Compound, Space group, Case, Method, Remark, Result
HfMnGe, I4/mmm, -, r2SCAN meta-GGA, -, formation energy per atom -0.57 eV/atom
Ba2InO3F, P4/nmm, -, r2SCAN meta-GGA, -, shear modulus 38 GPa; Young's modulus 100 GPa
triclinic Sn6Rh6SbS5, P1, distant pair, mBEEF, doubtful: it includes the strain energy of another functional's geometry, E_int of the pair (< 0 for attraction) -0.155 eV
orthorhombic AuLaBaO3, Cmcm, -, r2SCAN shifted to the HSE06 gap, -, lowest photon energy with direct absorption coefficient α_dir ≥ 1 μm⁻¹ 3.79 eV; computed absorption onset energy minus bandgap 0.27 eV; lowest photon energy with direct absorption coefficient α_dir ≥ 10 μm⁻¹ 4.29 eV; direct-transition absorption coefficient α(589 nm) 0.00 per μm; ideal solar cell efficiency for a 0.5 μm thick absorber with direct absorption only 0.3 %
trigonal Sr2BaO3, P-3m1, Li substituting for Sr, r2SCAN with HSE06 band edges, further charges may be stable, 300 K emission peak width (FWHM) for capture of a CBM electron by the 0 charge state 0.55 eV
InGaSe3, P61, -, r2SCAN+rVV10, -, bulk modulus B 33 GPa
orthorhombic AlHg2CuTe4, Pmn21, "(110) surface plane, Al termination above Te, from the bulk band edges", r2SCAN+rVV10, -, VBM depth below vacuum 4.89 eV
BaGa2Al2, I4/mmm, -, r2SCAN meta-GGA, -, average partial charge on barium by Bader partitioning 1.19 e; average partial charge on gallium by Bader partitioning -1.02 e; average partial charge on aluminum by Bader partitioning 0.43 e
cubic InCuAgSc, F-43m, "(110) surface plane, thickness t = 11.5 Å", HSE06 hybrid DFT, -, DOS near E_F (about ±0.2 eV) 0.381 states/eV per atom
La2Pd2O5, P42/m, (121) surface, r2SCAN meta-GGA, -, surface energy 1.19 J/m²
Ag2CrBr6, P-1, -, r2SCAN+U+rVV10, -, average partial charge on silver by Bader partitioning 0.60 e; average partial charge on chromium by Bader partitioning 1.49 e; average partial charge on bromine by Bader partitioning -0.45 e
trigonal Na3MoP2O8, P-3m1, -, HSE06 hybrid DFT, -, largest sphere-integrated Mo moment magnitude 1.72 Bohr magnetons